Calculated properties

r²SCAN predicts that Au1 Ca1 Co1 P1 (space group P4/nmm) has a Co-site μ_spin magnitude (incl. SOC) of 0.65 μB.
r²SCAN gives Ba1 O9 Rb1 Sc1 Si3 (space group P2_1/c) an energy above the convex hull of 0.0 meV atom⁻¹, a cohesive energy of the solid of 6.28 eV per atom and a theoretical density of 3.89 g/cm^3.
HSE06 gives the Bi1 I1 O3 Te1(100) surface (space group P2_1/c) (terminated by I over Te, from the bulk band edges) a valence band maximum below the vacuum level of 6.8 eV.
r²SCAN gives Ir1 Sc3 (space group Pnma) a λ_dip (reflectance) of 440 nm and a reflectance at the dip minimum of 38 %.
rVV10 gives S1 Se1 Te2 Zr2 (space group P3m1) (-1% equibiaxial strain in (0001)) a lowest optical-branch frequency at the BZ center (negative for an imaginary mode) of 23.79 cm^-1.
r²SCAN gives F2 O4 Rb5 Ru1 (space group Amm2) an EFG V_zz (Ru) of 15.8 ×10²¹ V/m², a Ru-site field-gradient asymmetry parameter of 0.11, an unsigned quadrupole coupling constant (QCC) of Ru of 176 MHz, a highest NQR transition frequency for Ru of 52.8 MHz, an EFG V_zz (F) of 1.04 ×10²¹ V/m² and a F-site field-gradient asymmetry parameter of 0.76.
PBEsol predicts that Ba2Si3O8 (dibarium trisilicate) (space group P2_1) has a CBM effective mass of 0.45 m_e.
r2SCAN+rVV10 gives Ni3Sn4(001) (C2/m)/LaSe(100) (Fm-3m) an interface separation energy of 1.55 J/m^2, a shortest nearest-neighbor distance across the interface of 2.48 Å and a V_CPD of 2.08 eV.
r2SCAN+U predicts that Ag1 O7 P2 V1 (space group P2_1/c) has a modulus of rigidity (G) of 45.2 GPa, an elastic modulus of 117 GPa, a lateral contraction ratio ν of 0.29, a theoretical density of 4.19 g/cm^3, a bulk modulus (K) of 91.5 GPa and an A_U of 0.91.
LDA predicts that SiC2N4 (space group Pn-3m) (+3.6% biaxial strain in the (111) plane, other dimensions held) has a computed E_gap of 4.1 eV.
r²SCAN gives Mn1 Rh1 (space group Pm-3m) an average DOS within approximately ±0.2 eV of the Fermi level of 0.849 states/eV per atom, a ⟨v_F⟩ of 3.979 10⁵ m/s, a DOS spin polarization near E_F of 66.77 % and a largest local magnetic moment (spin contribution) of 3.726 μB. In the lab, Mn1 Rh1 (tetragonal CuAu (L1_0) type, P4/mmm) shows an ordered moment of 2.3 μB (for Mn, 77 K, neutron diffraction).
PBEsol predicts that Hf2Ni8AgHg (space group Pmn21) (2 + 2 superlattice) has an average DOS within approximately ±0.4 eV of the Fermi level of 0.721 states/eV per atom.
HSE06 gives YZr2Ni3InBi2 (space group Imm2) a computed E_gap of 0.3 eV.
r2SCAN + spin-orbit coupling gives electron transport in Al1 Se1 Si1 (space group R-3m) a highest power factor normalised by the relaxation time at 300 K of 12 ×10¹⁰ W/(m K² s), a highest power factor normalised by the relaxation time at 600 K of 31 ×10¹⁰ W/(m K² s) and a highest power factor normalised by the relaxation time at 900 K of 53 ×10¹⁰ W/(m K² s).
RPBE predicts that the Pd2 Si1 Zn1(110) surface (space group Fm-3m) has a ΔE_H (RPBE) of 0.01 eV, an adsorption energy of CO calculated with the RPBE functional of -0.76 eV and an E_ads(H) − E_ads(CO) (RPBE) of 0.77 eV.
r²SCAN predicts that Mo4 V1 W1 (space group Cmmm) has a spectral extent of optical hyperbolicity of 0.00 eV and a mean ε2 over 800–2500 nm (interband only, no Drude term) of 29.
r²SCAN predicts that Fe1 Sb2 Sc3 Zr3 (space group P-62m) has a net magnetization of 0.3 μB per atom.
r²SCAN gives Ba1 Ge1 Sn3 (space group Cm) a spectral extent of optical hyperbolicity of 0.00 eV and a mean ε2 over 800–2500 nm (interband only, no Drude term) of 49.
r2SCAN+rVV10 predicts that CdNpCl6 (space group C2/m) has a ΔE_f of -1.9 eV per atom.
r²SCAN gives Co1 Ga5 Ti1 (space group P4/mmm) a ΔE_f of -0.3 eV per atom.
r2SCAN+rVV10 with HSE06 band edges predicts that N on Te's site in MgCdTe2 (space group Cm) (site 2a at 0.81 0 0.93, in the growth that favours it most) (remark: further charges may be stable) has a formation energy in the +1 charge state with the Fermi level at the valence band maximum of 2.90 eV, a formation energy in the 0 charge state with the Fermi level at the valence band maximum of 2.82 eV and a formation energy in the -1 charge state with the Fermi level at the valence band maximum of 3.02 eV.
r2SCAN+rVV10 and r2SCAN gives Ag1 K2 Se4 V1 (space group Fddd) a Fröhlich α (electrons) of 4.27, an electron-polaron binding energy E_b of 79 meV, an e⁻ polaron eff. mass of 16 m_e, a valence-band Fröhlich constant of 1.84, a hole polaron binding energy of 33 meV and a hole polaron effective mass of 1.4 m_e.
r²SCAN gives Si2 Ta1 Ti1 Y2 (space group P-4m2) a net magnetization of 0.0 μB per atom.
r²SCAN gives LiTaWO6 (space group R3) a modulus of rigidity (G) of 63 GPa and an elastic modulus of 157 GPa.
r²SCAN predicts that Fe3GaAs (space group P-6m2) has an unsigned quadrupole coupling constant (QCC) of As of 11.3 MHz and a highest NQR transition frequency for As of 5.65 MHz.
r2SCAN+U+rVV10 gives Fr2 I6 V1 (space group R-3m) an EFG V_zz (I) of 19.1 ×10²¹ V/m², an I-site field-gradient asymmetry parameter of 0.15, an unsigned quadrupole coupling constant (QCC) of I of 318 MHz and a highest NQR transition frequency for I of 95.0 MHz.
r2SCAN + spin-orbit coupling gives electrons in orthorhombic Sr2Ge (space group Pnma) (remark: The undoped crystal's own electrons and holes change the coefficient by 10 μV/K or more up to 10¹⁹ per cm³ at 900 K, and the second set's often at heavier doping and lower temperature too. Those values hang on the gap, and on giving electrons and holes the same relaxation time. r2SCAN usually makes a gap too narrow) a highest power factor normalised by the relaxation time at 300 K with a Seebeck coefficient of magnitude no less than 100 microvolts per K of 2.8 ×10¹⁰ W/(m K² s).
r²SCAN gives Ba1 O12 Sr2 Y6 (space group P-6) (remark: signs depend on the cell's orientation) an ionic contribution to the Pockels coefficient r22 of 0.51 pm/V and an ionic contribution to the Pockels coefficient r11 of -0.04 pm/V.
r²SCAN predicts that Ag3 Au1 Se2 (space group R32) (-2% axial strain in the [11-20] direction) has a lowest optical-branch frequency at the BZ center (negative for an imaginary mode) of 51.69 cm^-1.
r²SCAN predicts that CuInAl4Se8 (space group C2) has a maximum polar-mode LO frequency ω_LO of 417 cm^-1.
r²SCAN gives Os1 Sb1 Te1 (space group P2_1/c) (600 K) a κ_ph ∥ a of 10 W m-1 K-1, a κ_ph ∥ b of 9.9 W m-1 K-1 and a κ_ph ∥ c of 10 W m-1 K-1.
r²SCAN gives Sc10 Sn3 Te3 (space group P-62m) an elongation of the Wulff polyhedron of 1, an ECS flatness of 1.101, a largest {hkl} Wulff area fraction of 52 %, a mean surface energy of the equilibrium morphology of 0.92 J/m^2, a formation energy ΔE_f for a 5 nm crystallite of -0.686 eV per atom and a sphericity of the equilibrium crystal shape of 0.93.